DFT results

Ta3AlB8 (space group No. 191) | r2SCAN meta-GGA | mean interband ε2 from 800 to 2500 nm 39
Ho3Pd2Ga9 (space group No. 71) | r2SCAN meta-GGA | mean interband ε2 from 800 to 2500 nm 39
Mg3PtGa3Si2 (space group P-62m) | r2SCAN meta-GGA | mean interband ε2 from 800 to 2500 nm 20
WCuAl2 (space group No. 65) | r2SCAN meta-GGA | mean interband ε2 from 800 to 2500 nm 21